Simulation summary

We ran r²SCAN+rVV10 on C26H36CoN2O14 (P-1, no. 2) and found that its computed minimum direct band gap is 1.97 eV. When MgSc2ZrO6 (R3) is calculated with r²SCAN, the total (electronic + ionic) dielectric constant is 17.4. When ordered Sn0.125Si0.875 (Cmm2, no. 35) is calculated with GFN1-xTB (tight binding), the volume is 24.3 Å³ per atom. When C2H8ClN (C2/m, no. 12) is calculated with ωB97X, the computed bandgap energy is 11.49 eV. We ran r²SCAN on Pd4Sr3Si4 (Immm, no. 71) and found that its real part of the relative permittivity at 633 nm is -7.0 and its imaginary permittivity ε″ at 633 nm is 9.3. When USm2O6 (Immm, no. 71) is calculated with r²SCAN, the energy separation ΔE to the next valence band is 0.34 eV. When Sn2InMg2 (Cmmm, no. 65) is calculated with r²SCAN, the absorption cross section per unit volume of a small sphere in water from 400 to 700 nm is 12 μm²/μm³ and the absorption cross section per unit volume of a small sphere in water from 700 to 1350 nm is 3.7 μm²/μm³. When CrIn3O6 (R-3, no. 148) is calculated with r²SCAN+U, the elastic stiffness constant C11 is 291 GPa, the elastic stiffness constant C12 is 126 GPa, the elastic stiffness constant C13 is 135 GPa, the elastic stiffness constant C33 is 240 GPa, the elastic stiffness constant C44 is 71.8 GPa and the elastic stiffness constant C14 is -6.2 GPa.